First-principles data

compound; space group; functional; result
BaZr3Se6; P21/m; r²SCAN+rVV10; "mean Bader charge (Ba) 1.41 e; mean Bader charge (Zr) 1.88 e; mean Bader charge (Se) -1.18 e"
Ca2IrAuN; P4/mmm, #123; r2SCAN; "mean Bader charge (Ca) 1.43 e; mean Bader charge (Ir) -0.28 e; mean Bader charge (Au) -1.19 e; mean Bader charge (N) -1.38 e"
Ba3Zr2MoO9; C2/m, #12; r²SCAN+U; "mean Bader charge (Ba) 1.58 e; mean Bader charge (Zr) 2.62 e; mean Bader charge (Mo) 2.36 e; mean Bader charge (O) -1.37 e"
Hf4NiN2; Cmcm, #63; r2SCAN; "mean Bader charge (Hf) 1.52 e; mean Bader charge (Ni) -2.09 e; mean Bader charge (N) -2.00 e"